Calculated properties

## CoMn(PO4)2 (space group P21/m), (10-1) surface, ending in 2 O over O
r²SCAN+U results
moment within spheres of topmost atoms (Co): 2.91 μB
moment within spheres of topmost atoms (Mn): 3.26 μB

## CdZn₃Se₄ (space group Amm2), Se-on-Cd antisite defect
r²SCAN+rVV10 with HSE06 band edges results
remark: further charges may be stable
transition level above valence band (+2/+1): 0.22 eV
transition level below conduction band (+2/+1): 1.81 eV
transition level above valence band (+1/0): 0.52 eV
transition level below conduction band (+1/0): 1.51 eV
transition level above valence band (0/-2): 1.71 eV
transition level below conduction band (0/-2): 0.32 eV

## Ag₁₂In₃Au (space group Fmm2)
DFT (PBEsol) results
remark: doubtful: the average over energy may be far from the value at the Fermi level itself, and can even change the other way
density of states within about 0.4 eV of the Fermi level: 0.285 states/eV per atom

## TlPt₂Se₃ (space group P3̄m1), at a temperature of 600 K
r2SCAN meta-GGA results
lattice thermal conductivity within one 100 nm grain (a): 1.4 W/(m K)
lattice thermal conductivity within one 100 nm grain (b): 1.4 W/(m K)
lattice thermal conductivity within one 100 nm grain (c): 0.16 W/(m K)